Simulation summary

MgCo$_{2}$Ge$_{2}$ in I4/mmm, (114)-oriented surface, spin-paired calculation; r²SCAN; work function: 4.12 eV
K2WBr2Cl4 in No. 87; r²SCAN+U+rVV10 shifted to the HSE06 gap; refractive index at 589 nm (across c): 2.08; refractive index at 589 nm (along c): 2.00
Pt$_{5}$Ni$_{2}$ in I4/mmm, +1.5% [110] uniaxial strain; HSE; theoretical band gap: 0.00 eV
C$_{10}$H$_{14}$CuIS$_{2}$ in C2/m; r²SCAN+rVV10; mean Bader basin volume (Cu): 14.3 Å³; mean Bader basin volume (C): 10.6 Å³; mean Bader basin volume (H): 6.8 Å³; mean Bader basin volume (S): 21.8 Å³; mean Bader basin volume (I): 49.5 Å³
SrPrCuSe$_{3}$ in Pnma; r²SCAN+rVV10; electrons per atom (filled shells, Pr 5d): 2.0; electrons per atom (filled shells, Cu 3d): 9.8; band centre from the valence band top (filled shells, Cu 3d): -1.76 eV; electrons per atom (filled shells, Se 4p): 4.9; band centre from the valence band top (filled shells, Se 4p): -2.57 eV
LaNiO$_{2}$(O$_{2}$) in P-1; r²SCAN+U; mean electron mass: 4.00 electron masses
In$_{2}$Ga$_{4}$O$_{9}$ in P-3c1; r²SCAN+rVV10; density: 6.85 g/cm³; energy above competing phases: 44 meV/atom; cohesive energy: 4.90 eV/atom
RbLiCuAs in P2$_{1}$/m, +1% biaxial strain parallel to (001); GGA-PBEsol; mean electron mass: 0.29 electron masses
YNbO4 in P2/c; r²SCAN; electron density of states mass: 3.6 m_e; effective density of conduction states at 300 K: 1.7e+20 per cm³; distance to the next conduction band: 0.16 eV; hole mass: 2.2 m_e; hole density of states mass: 2.2 m_e; effective density of valence states at 300 K: 8.4e+19 per cm³
VMoO$_{5}$F in P2$_{1}$; r²SCAN+U; theoretical band gap: 2.01 eV
NdYCl$_{3}$ in C2/m; r²SCAN+rVV10 shifted to the HSE06 gap (remark: 4f levels left out); theoretical onset above band gap: 0.13 eV; onset of direct absorption at 10 per μm: 1.40 eV; direct absorption at 589 nm: 32 per μm; efficiency of an ideal solar cell 0.5 μm thick by direct absorption: 28.6 %
K$_{2}$PbTh$_{2}$Te$_{6}$ in C2/m; r²SCAN+rVV10; electron density of states mass: 1.5 m_e; effective density of conduction states at 300 K: 4.5e+19 per cm³; distance to the next conduction band: 0.11 eV; hole mass: 1.3 m_e; hole density of states mass: 2.2 m_e; effective density of valence states at 300 K: 7.9e+19 per cm³